Calculations on 34.1B2O3–48.5SiO2–17.4P2O5 glass (mol%) with r2SCAN+rVV10 (remark: a learned potential made the glass; the cells have voids) yield a phonon entropy at room temperature of 1.64 k_B per atom and a zero-point vibrational energy (ZPVE) of 116 meV per atom.

With r2SCAN+rVV10, we obtain for Sb37Ge23Te40 glass (remark: a learned potential made the glass) a phonon entropy at room temperature of 5.69 k_B per atom and a zero-point vibrational energy (ZPVE) of 19.6 meV per atom.

With r2SCAN+rVV10, we obtain for amorphous B53Si47 oxide (remark: a learned potential made the glass) a phonon entropy at room temperature of 1.67 k_B per atom and a zero-point vibrational energy (ZPVE) of 118 meV per atom.

With r2SCAN+rVV10, we obtain for amorphous Ta38Si30Zr22Y10 oxide (remark: a learned potential made the glass) a phonon entropy at room temperature of 2.21 k_B per atom and a zero-point vibrational energy (ZPVE) of 79.6 meV per atom.

With r2SCAN, we obtain for non-crystalline Fe67B16Si12Ta5 (remark: a learned potential made the glass) a phonon entropy at room temperature of 3.04 k_B per atom and a zero-point vibrational energy (ZPVE) of 48.5 meV per atom.

Calculations on non-crystalline Fe75.8Si13B9Nb2Ag0.2 with r2SCAN (remark: a learned potential made the glass) yield a phonon entropy at room temperature of 3.22 k_B per atom and a zero-point vibrational energy (ZPVE) of 44.1 meV per atom.

Calculations on 51HfO2–39TiO2–10ZrO2 glass (mol%) with r2SCAN+rVV10 (remark: a learned potential made the glass) yield a phonon entropy at room temperature of 2.29 k_B per atom and a zero-point vibrational energy (ZPVE) of 70.8 meV per atom.

Calculations on non-crystalline Co58B33Mn9 with r2SCAN (remark: a learned potential made the glass) yield a phonon entropy at room temperature of 2.60 k_B per atom and a zero-point vibrational energy (ZPVE) of 57.7 meV per atom.

Calculations on 55.9HfO2–32.4ZrO2–11.7Y2O3 glass (mol%) with r2SCAN+rVV10 (remark: a learned potential made the glass) yield a phonon entropy at room temperature of 2.43 k_B per atom and a zero-point vibrational energy (ZPVE) of 66.0 meV per atom.

With r2SCAN+rVV10, we obtain for 72.6Al2O3–23TiO2–4.4Ta2O5 glass (mol%) (remark: a learned potential made the glass) a phonon entropy at room temperature of 1.66 k_B per atom and a zero-point vibrational energy (ZPVE) of 87.7 meV per atom.

Calculations on non-crystalline W57B31Nb12 with r2SCAN (remark: a learned potential made the glass) yield a phonon entropy at room temperature of 3.27 k_B per atom and a zero-point vibrational energy (ZPVE) of 50.9 meV per atom.

Calculations on 58.7Ta2O5–24.8Nb2O5–16.5SiO2 glass (mol%) with r2SCAN+rVV10 (remark: a learned potential made the glass) yield a phonon entropy at room temperature of 2.35 k_B per atom and a zero-point vibrational energy (ZPVE) of 74.5 meV per atom.